Calculated properties

- calcium iron nitride (Ca₆FeN₅) (space group #5): r2SCAN unit cell volume 398.2 Å³, number of atoms in the cell 24
- In2Al3Sb5 (space group Imm2): HSE06 unit-cell volume 629.5 Å³, number of formula units Z 2, volume per atom 31.48 Å³
- Ga₈PN₇ (space group #225): MACE-MPA-0 (machine-learned potential) unit cell volume (64 atoms) 683.9 Å³
- yttrium indium sulfide (Y₃In₅S₁₂) (space group #11): r2SCAN cell volume 903.2 Å³, number of atoms in the cell 40
- rhenium (Re) (space group #225): EAM (force field) unit cell volume 59.17 Å³, number of atoms in the cell 4
- Y₂S₂Te (space group #164): r2SCANh volume of the conventional unit cell 132.6 Å³, number of formula units Z 1
- Zn₄O₃S (space group #121): PBEsol volume of the conventional unit cell 214.3 Å³, number of atoms in the cell 16, volume per atom 13.39 Å³
- FrCs₂AgAt₄ (space group #121): r2SCAN volume of the conventional unit cell 820.8 Å³, number of atoms in the cell 16
- YZr2B6 (space group P6/mmm): r2SCAN unit cell volume 97.65 Å³, number of formula units Z 1, volume per atom 10.85 Å³
- nickel chromium protactinium oxide (NiCr₂PaO₈) (space group #119): r2SCAN+U volume of the unit cell 299.0 Å³, number of formula units Z 2
- indium sesquioxide (In₂O₃) (space group #11): SevenNet-0 (machine-learned potential) volume of the conventional unit cell 251.9 Å³, number of formula units Z 4
- CdBiP (space group C2): r2SCAN volume of the unit cell (Z = 4) 337.2 Å³
- La₄NBr₅ (space group #12): r2SCAN+rVV10 unit cell volume (Z = 2) 581.8 Å³
- strontium zinc nitride (Sr₂ZnN₂) (space group #139): r2SCAN+rVV10 conventional cell volume 187.3 Å³, number of atoms in the cell 10, volume per atom 18.73 Å³
- manganese mononitride (MnN) (space group #87): PBEsol cell volume (Z = 8) 165.4 Å³
- rock-salt barium monoxide: r2SCAN0 volume of the conventional unit cell (8 atoms) 167.8 Å³